DFT results

According to DFT (r2SCAN), ordered LaNi2Sn0.5Ge1.5 [P-4m2, No. 115] has a n(Ge 4p) per atom summed over filled states of 3.1 and a centroid of the occupied Ge 4p PDOS (E_F = 0) of -3.12 eV.
According to DFT (r2SCAN), CuAuAl2S4 [I-42m] has a n(Cu 3d) per atom summed over filled states of 9.8, a copper 3d band centre (filled states only, valence band top at zero) of -1.61 eV, a n(Au 5d) per atom summed over filled states of 9.7, a gold 5d band centre (filled states only, valence band top at zero) of -3.40 eV, a n(Al 3p) per atom summed over filled states of 1.6 and a n(S 3p) per atom summed over filled states of 4.8.
According to DFT (r2SCAN), LaMgIrZn2 [Imm2, No. 44] has a n(La 5d) per atom summed over filled states of 2.5, a centroid of the occupied La 5d PDOS (E_F = 0) of -2.66 eV, a n(La 4f) per atom summed over filled states of 0.2, a centroid of the occupied La 4f PDOS (E_F = 0) of -1.78 eV, a n(Ir 5d) per atom summed over filled states of 8.4 and a centroid of the occupied Ir 5d PDOS (E_F = 0) of -2.47 eV.
At the r²SCAN+rVV10 level, Cs3ScCl6 [C2/c, No. 15] shows a n(Cs 5p) per atom summed over filled states of 6.0, a cesium 5p band centre (filled states only, valence band top at zero) of -5.95 eV, a n(Sc 3d) per atom summed over filled states of 1.5, a n(Cl 3p) per atom summed over filled states of 5.6 and a chlorine 3p band centre (filled states only, valence band top at zero) of -1.04 eV.
At the DFT (r2SCAN) level, MnPd6Pt [Fm-3m, No. 225] shows a n(Mn 3d) per atom summed over filled states of 5.4, a centroid of the occupied Mn 3d PDOS (E_F = 0) of -3.02 eV, a n(Pd 4d) per atom summed over filled states of 9.3, a centroid of the occupied Pd 4d PDOS (E_F = 0) of -2.71 eV, a n(Pt 5d) per atom summed over filled states of 9.0 and a centroid of the occupied Pt 5d PDOS (E_F = 0) of -3.05 eV.
According to DFT (r2SCAN), Zr4PdCu3 [Pmm2, No. 25] has a n(Zr 4d) per atom summed over filled states of 3.1, a centroid of the occupied Zr 4d PDOS (E_F = 0) of -1.94 eV, a n(Pd 4d) per atom summed over filled states of 9.1, a centroid of the occupied Pd 4d PDOS (E_F = 0) of -4.13 eV, a n(Cu 3d) per atom summed over filled states of 9.6 and a centroid of the occupied Cu 3d PDOS (E_F = 0) of -3.58 eV.
At the DFT (r2SCAN) level, CaZn3 [Cmcm] shows a n(Zn 3d) per atom summed over filled states of 10 and a centroid of the occupied Zn 3d PDOS (E_F = 0) of -7.39 eV.
At the DFT (r2SCAN) level, RbPtTeO6 [P312, No. 149] shows a n(Te 5p) per atom summed over filled states of 1.3, a centroid of the occupied Te 5p PDOS (E_F = 0) of -5.73 eV, a n(O 2p) per atom summed over filled states of 4.9 and a centroid of the occupied O 2p PDOS (E_F = 0) of -3.15 eV.
According to DFT (r2SCAN), Pt3AgZn4 [Pmmm, No. 47] has a n(Pt 5d) per atom summed over filled states of 9.3, a centroid of the occupied Pt 5d PDOS (E_F = 0) of -3.48 eV, a n(Ag 4d) per atom summed over filled states of 9.9, a centroid of the occupied Ag 4d PDOS (E_F = 0) of -5.64 eV, a n(Zn 3d) per atom summed over filled states of 10 and a centroid of the occupied Zn 3d PDOS (E_F = 0) of -7.62 eV.
At the DFT (r2SCAN) level, Ti6Ni16Ge7 [Fm-3m] shows a n(Ge 4p) per atom summed over filled states of 3.3 and a centroid of the occupied Ge 4p PDOS (E_F = 0) of -4.55 eV.
At the DFT (r2SCAN) level, Mg5Ni6Sn [Cmmm, No. 65] shows a n(Ni 3d) per atom summed over filled states of 9.1, a centroid of the occupied Ni 3d PDOS (E_F = 0) of -1.82 eV, a n(Sn 5s) per atom summed over filled states of 1.5, a centroid of the occupied Sn 5s PDOS (E_F = 0) of -8.53 eV, a n(Sn 5p) per atom summed over filled states of 3.6 and a centroid of the occupied Sn 5p PDOS (E_F = 0) of -4.04 eV.
At the r²SCAN+U level, K3SrNp2O9 [P3m1] shows a n(K 3p) per atom summed over filled states of 6.0, a potassium 3p band centre (filled states only, valence band top at zero) of -11.95 eV, a n(Np 6d) per atom summed over filled states of 1.7, a neptunium 6d band centre (filled states only, valence band top at zero) of -3.01 eV, a n(Np 5f) per atom summed over filled states of 3.5 and a neptunium 5f band centre (filled states only, valence band top at zero) of -1.63 eV.
According to DFT (r2SCAN), ThPaN3 [Pnma, No. 62] has a n(Th 6d) per atom summed over filled states of 1.7, a thorium 6d band centre (filled states only, valence band top at zero) of -2.66 eV, a n(Th 5f) per atom summed over filled states of 0.6, a thorium 5f band centre (filled states only, valence band top at zero) of -1.74 eV, a n(Pa 6d) per atom summed over filled states of 1.9 and a protactinium 6d band centre (filled states only, valence band top at zero) of -2.96 eV.
At the r²SCAN+U level, LiPbPuBr6 [P-31c, No. 163] shows a n(Br 4p) per atom summed over filled states of 5.4 and a bromine 4p band centre (filled states only, valence band top at zero) of -1.98 eV.
At the DFT (r2SCAN) level, Sr21In8Pb7 [Fm-3m, No. 225] shows a n(In 5s) per atom summed over filled states of 1.4, a centroid of the occupied In 5s PDOS (E_F = 0) of -4.82 eV, a n(In 5p) per atom summed over filled states of 2.9, a centroid of the occupied In 5p PDOS (E_F = 0) of -1.35 eV, a n(Pb 6s) per atom summed over filled states of 1.8 and a centroid of the occupied Pb 6s PDOS (E_F = 0) of -7.71 eV.
At the DFT (r2SCAN) level, Mg3Pt2Al [Fd-3m] shows a n(Pt 5d) per atom summed over filled states of 9.3, a centroid of the occupied Pt 5d PDOS (E_F = 0) of -3.70 eV, a n(Al 3p) per atom summed over filled states of 2.7 and a centroid of the occupied Al 3p PDOS (E_F = 0) of -4.07 eV.
At the r²SCAN+rVV10 level, Ba3Zn [Cmcm, No. 63] shows a n(Ba 5p) per atom summed over filled states of 6.0, a centroid of the occupied Ba 5p PDOS (E_F = 0) of -14.51 eV, a n(Zn 3d) per atom summed over filled states of 10 and a centroid of the occupied Zn 3d PDOS (E_F = 0) of -7.20 eV.
According to r²SCAN+U, LiPuVF6 [P-31c, No. 163] has a n(F 2p) per atom summed over filled states of 5.6 and a fluorine 2p band centre (filled states only, valence band top at zero) of -6.35 eV.
At the DFT (r2SCAN) level, CaRu2 [Cmcm, No. 63] shows a n(Ru 4d) per atom summed over filled states of 7.4 and a centroid of the occupied Ru 4d PDOS (E_F = 0) of -2.35 eV.
At the DFT (r2SCAN) level, Hf2Pt2AlBi [I-42d, No. 122] shows a n(Hf 5d) per atom summed over filled states of 2.9, a hafnium 5d band centre (filled states only, valence band top at zero) of -2.48 eV, a n(Pt 5d) per atom summed over filled states of 8.8, a platinum 5d band centre (filled states only, valence band top at zero) of -4.08 eV, a n(Al 3p) per atom summed over filled states of 2.5 and an aluminum 3p band centre (filled states only, valence band top at zero) of -2.43 eV.
At the DFT (r2SCAN) level, Zr4IrAu [P4/mmm, No. 123] shows a n(Zr 4d) per atom summed over filled states of 3.0, a centroid of the occupied Zr 4d PDOS (E_F = 0) of -1.83 eV, a n(Ir 5d) per atom summed over filled states of 8.0, a centroid of the occupied Ir 5d PDOS (E_F = 0) of -3.29 eV, a n(Au 5d) per atom summed over filled states of 9.5 and a centroid of the occupied Au 5d PDOS (E_F = 0) of -5.22 eV.
At the DFT (r2SCAN) level, Zn2Ga6Al3 [R-3m] shows a n(Al 3p) per atom summed over filled states of 1.9 and a centroid of the occupied Al 3p PDOS (E_F = 0) of -4.89 eV.
According to r²SCAN+rVV10, BaAgP [I41md] has a n(Ba 5p) per atom summed over filled states of 6.0, a barium 5p band centre (filled states only, valence band top at zero) of -13.30 eV, a n(Ag 4d) per atom summed over filled states of 9.8, a silver 4d band centre (filled states only, valence band top at zero) of -4.87 eV, a n(P 3p) per atom summed over filled states of 4.6 and a phosphorus 3p band centre (filled states only, valence band top at zero) of -1.94 eV.
According to DFT (r2SCAN), Li3Ca2USe6 [C2/m, No. 12] has a n(U 6d) per atom summed over filled states of 2.7, a n(U 5f) per atom summed over filled states of 2.8, a uranium 5f band centre (filled states only, valence band top at zero) of -0.56 eV, a n(Se 4p) per atom summed over filled states of 4.9 and a selenium 4p band centre (filled states only, valence band top at zero) of -1.53 eV.
According to r²SCAN+rVV10, C10H8O6Zn [C2/c] has a n(Zn 3d) per atom summed over filled states of 9.9, a zinc 3d band centre (filled states only, valence band top at zero) of -4.72 eV, a n(H 1s) per atom summed over filled states of 0.6, a hydrogen 1s band centre (filled states only, valence band top at zero) of -5.41 eV, a n(C 2p) per atom summed over filled states of 2.5 and a carbon 2p band centre (filled states only, valence band top at zero) of -5.40 eV.
At the r²SCAN+rVV10 level, ordered Ba3As0.5P1.5 [R3, No. 146] shows a n(Ba 5p) per atom summed over filled states of 6.0, a barium 5p band centre (filled states only, valence band top at zero) of -12.92 eV, a n(As 4s) per atom summed over filled states of 1.8, an arsenic 4s band centre (filled states only, valence band top at zero) of -8.57 eV, a n(As 4p) per atom summed over filled states of 5.0 and an arsenic 4p band centre (filled states only, valence band top at zero) of -0.58 eV.
According to DFT (r2SCAN), LaAg2In2 [I4/mmm, No. 139] has a n(In 5s) per atom summed over filled states of 1.2, a centroid of the occupied In 5s PDOS (E_F = 0) of -5.59 eV, a n(In 5p) per atom summed over filled states of 2.3 and a centroid of the occupied In 5p PDOS (E_F = 0) of -2.66 eV.
According to DFT (r2SCAN), ScMnSi2 [Pbam] has a n(Sc 3d) per atom summed over filled states of 2.0, a centroid of the occupied Sc 3d PDOS (E_F = 0) of -2.17 eV, a n(Mn 3d) per atom summed over filled states of 5.9, a centroid of the occupied Mn 3d PDOS (E_F = 0) of -2.28 eV, a n(Si 3p) per atom summed over filled states of 3.0 and a centroid of the occupied Si 3p PDOS (E_F = 0) of -3.44 eV.
At the DFT (r2SCAN) level, ZrNiAl-type TbPdAl shows a n(Tb 5d) per atom summed over filled states of 2.1, a centroid of the occupied Tb 5d PDOS (E_F = 0) of -2.36 eV, a n(Pd 4d) per atom summed over filled states of 9.2, a centroid of the occupied Pd 4d PDOS (E_F = 0) of -3.72 eV, a n(Al 3p) per atom summed over filled states of 2.3 and a centroid of the occupied Al 3p PDOS (E_F = 0) of -2.59 eV.
At the DFT (r2SCAN) level, Pb4O(PO4)2 [P2_1/c, No. 14] shows a n(Pb 6s) per atom summed over filled states of 1.8, a lead 6s band centre (filled states only, valence band top at zero) of -5.26 eV, a n(Pb 6p) per atom summed over filled states of 1.0, a lead 6p band centre (filled states only, valence band top at zero) of -3.02 eV, a n(P 3p) per atom summed over filled states of 1.1 and a phosphorus 3p band centre (filled states only, valence band top at zero) of -5.07 eV.
According to DFT (r2SCAN), La2Cu2Al [Immm] has a n(La 5d) per atom summed over filled states of 2.3, a centroid of the occupied La 5d PDOS (E_F = 0) of -1.87 eV, a n(La 4f) per atom summed over filled states of 0.2, a centroid of the occupied La 4f PDOS (E_F = 0) of -1.44 eV, a n(Cu 3d) per atom summed over filled states of 9.7 and a centroid of the occupied Cu 3d PDOS (E_F = 0) of -3.29 eV.
At the DFT (r2SCAN) level, Ba6Co2ON6 [R-3, No. 148] shows a n(Ba 5p) per atom summed over filled states of 5.9, a centroid of the occupied Ba 5p PDOS (E_F = 0) of -13.44 eV, a n(Co 3d) per atom summed over filled states of 7.1, a centroid of the occupied Co 3d PDOS (E_F = 0) of -4.28 eV, a n(O 2p) per atom summed over filled states of 5.3 and a centroid of the occupied O 2p PDOS (E_F = 0) of -3.52 eV.